Simulation summary

hybrid DFT (HSE06) gives trigonal ordered Mo<sub>0.5</sub>W<sub>0.5</sub>O<sub>3</sub> (space group P3, no. 143) ((2,2) superlattice) (remark: doubtful: two programs disagree under PBEsol) a mean distance from W to its 3 nearest neighbours of 1.779 Å.